Simulation summary

HSE06 hybrid DFT predicts that Ba2ThS6 (P4_2/nmc) has a unit cell volume of 489.6 Å³ and a number of atoms in the cell of 18. r2SCAN meta-GGA predicts that ordered BaMg0.25Zn0.75Ge (I-42m) has a unit cell volume of 646.4 Å³ and a number of atoms in the cell of 24.